Calculated properties

Compound	Method	Remark	Result
C0.79H0.21 glass (ρ = 2.171 g/cm³)	r²SCAN+rVV10	a learned potential made the glass	cv (harmonic, 500 K) 1.42 J g⁻¹ K⁻¹; cv (harmonic, 600 K) 1.63 J g⁻¹ K⁻¹
La2O3-TiO2-Y2O3 glass (molar ratio 61.7:26.1:12.2)	r²SCAN+rVV10	a learned potential made the glass	cv (harmonic, 100 K) 0.183 J g⁻¹ K⁻¹; cv (harmonic, 150 K) 0.260 J g⁻¹ K⁻¹; cv (harmonic, 200 K) 0.313 J g⁻¹ K⁻¹; cv (harmonic, 250 K) 0.348 J g⁻¹ K⁻¹; cv (harmonic, 300 K) 0.372 J g⁻¹ K⁻¹; cv (harmonic, 400 K) 0.401 J g⁻¹ K⁻¹
Te89Se6Ge5 glass	r²SCAN+rVV10	a learned potential made the glass	cv (harmonic, 500 K) 0.203 J g⁻¹ K⁻¹; cv (harmonic, 600 K) 0.203 J g⁻¹ K⁻¹
amorphous Ge44As6Te50	r²SCAN+rVV10	a learned potential made the glass	cv (harmonic, 500 K) 0.246 J g⁻¹ K⁻¹; cv (harmonic, 600 K) 0.247 J g⁻¹ K⁻¹
B2O3-CaO glass (molar ratio 37.9:62.1)	r²SCAN+rVV10	a learned potential made the glass	cv (harmonic, 500 K) 1.01 J g⁻¹ K⁻¹; cv (harmonic, 600 K) 1.07 J g⁻¹ K⁻¹
amorphous Sb8Se92	r²SCAN+rVV10	a learned potential made the glass	cv (harmonic, 500 K) 0.298 J g⁻¹ K⁻¹; cv (harmonic, 600 K) 0.299 J g⁻¹ K⁻¹
Sn0.66Zn0.34O1.66 glass	r²SCAN+rVV10	a learned potential made the glass	cv (harmonic, 100 K) 0.173 J g⁻¹ K⁻¹; cv (harmonic, 150 K) 0.255 J g⁻¹ K⁻¹; cv (harmonic, 200 K) 0.319 J g⁻¹ K⁻¹; cv (harmonic, 250 K) 0.366 J g⁻¹ K⁻¹; cv (harmonic, 300 K) 0.400 J g⁻¹ K⁻¹; cv (harmonic, 400 K) 0.444 J g⁻¹ K⁻¹
In0.85Zn0.15O1.425 glass	r²SCAN+rVV10	a learned potential made the glass	cv (harmonic, 500 K) 0.425 J g⁻¹ K⁻¹; cv (harmonic, 600 K) 0.436 J g⁻¹ K⁻¹
amorphous Si55Y36Ca9 oxynitride with 53% N	r²SCAN+rVV10	a learned potential made the glass	cv (harmonic, 100 K) 0.201 J g⁻¹ K⁻¹; cv (harmonic, 150 K) 0.315 J g⁻¹ K⁻¹; cv (harmonic, 200 K) 0.409 J g⁻¹ K⁻¹; cv (harmonic, 250 K) 0.486 J g⁻¹ K⁻¹; cv (harmonic, 300 K) 0.547 J g⁻¹ K⁻¹; cv (harmonic, 400 K) 0.633 J g⁻¹ K⁻¹
In2O3-SiO2 glass (molar ratio 53.8:46.2)	r²SCAN+rVV10	a learned potential made the glass	cv (harmonic, 100 K) 0.183 J g⁻¹ K⁻¹; cv (harmonic, 150 K) 0.265 J g⁻¹ K⁻¹; cv (harmonic, 200 K) 0.329 J g⁻¹ K⁻¹; cv (harmonic, 250 K) 0.378 J g⁻¹ K⁻¹; cv (harmonic, 300 K) 0.416 J g⁻¹ K⁻¹; cv (harmonic, 400 K) 0.467 J g⁻¹ K⁻¹
SiO2-B2O3 glass (molar ratio 72.6:27.4)	r²SCAN+rVV10	a learned potential made the glass; the cells have voids	cv (harmonic, 100 K) 0.293 J g⁻¹ K⁻¹; cv (harmonic, 150 K) 0.442 J g⁻¹ K⁻¹; cv (harmonic, 200 K) 0.572 J g⁻¹ K⁻¹; cv (harmonic, 250 K) 0.686 J g⁻¹ K⁻¹; cv (harmonic, 300 K) 0.784 J g⁻¹ K⁻¹; cv (harmonic, 400 K) 0.941 J g⁻¹ K⁻¹
Ni32Fe30Ta20P18 glass	r2SCAN meta-GGA	a learned potential made the glass	cv (harmonic, 500 K) 0.312 J g⁻¹ K⁻¹; cv (harmonic, 600 K) 0.315 J g⁻¹ K⁻¹
Se44As31Ge25 glass	r²SCAN+rVV10	a learned potential made the glass	cv (harmonic, 100 K) 0.219 J g⁻¹ K⁻¹; cv (harmonic, 150 K) 0.266 J g⁻¹ K⁻¹; cv (harmonic, 200 K) 0.289 J g⁻¹ K⁻¹; cv (harmonic, 250 K) 0.302 J g⁻¹ K⁻¹; cv (harmonic, 300 K) 0.309 J g⁻¹ K⁻¹; cv (harmonic, 400 K) 0.317 J g⁻¹ K⁻¹
HfO2-SiO2 glass (39 mol% SiO2, balance HfO2)	r²SCAN+rVV10	a learned potential made the glass	cv (harmonic, 100 K) 0.137 J g⁻¹ K⁻¹; cv (harmonic, 150 K) 0.206 J g⁻¹ K⁻¹; cv (harmonic, 200 K) 0.262 J g⁻¹ K⁻¹; cv (harmonic, 250 K) 0.306 J g⁻¹ K⁻¹; cv (harmonic, 300 K) 0.340 J g⁻¹ K⁻¹; cv (harmonic, 400 K) 0.388 J g⁻¹ K⁻¹
amorphous Fe74Si13B9Zr3Cu1	r2SCAN meta-GGA	a learned potential made the glass	cv (harmonic, 500 K) 0.482 J g⁻¹ K⁻¹; cv (harmonic, 600 K) 0.489 J g⁻¹ K⁻¹
amorphous Si87B13 oxynitride with 31% N	r²SCAN+rVV10	a learned potential made the glass; the cells have voids	cv (harmonic, 500 K) 0.991 J g⁻¹ K⁻¹; cv (harmonic, 600 K) 1.06 J g⁻¹ K⁻¹